Calculated properties

Task: estimate the PET-MAD-S 1.6 (machine-learned potential) result for Al$_3$Ga$_2$InP$_2$N$_4$ (Cm).
Answer: unit cell volume 344.7 Å³ and number of atoms in the cell 24